DFT results

| Crystal | Space group | Theory | Remark | Result |
|---|---|---|---|---|
| Ga2Si2O7 | P21/c | r²SCAN | - | unit cell volume 241.3 Å³; number of formula units Z 2 |
| germanium-III | - | CHGNet 0.3.0 (machine-learned potential) | doubtful: it relaxed to a cell whose proportions differ from the given one's by over 8% | unit cell volume 250.9 Å³; number of atoms in the cell 12 |
| SnSi3Ge4 | R3m, no. 160 | GFN1-xTB (tight binding) | - | unit cell volume (hexagonal axes) 581.4 Å³; number of formula units Z 3 |
| HfZrC2 | P-6m2 | GGA-PBEsol | - | unit cell volume 49.76 Å³; number of formula units Z 1 |